{"formula": "SrBiO2(NO3)", "sg": "Cm", "xc": "r²SCAN", "elastic modulus c46 [GPa]": -0.8}
{"formula": "SrTeS₃", "sg": "#33", "xc": "r2SCAN+rVV10", "elastic modulus c11 [GPa]": 56.3, "elastic modulus c12 [GPa]": 22.6, "elastic modulus c13 [GPa]": 22.6, "elastic modulus c22 [GPa]": 41.9, "elastic modulus c23 [GPa]": 22.8, "elastic modulus c33 [GPa]": 57.5}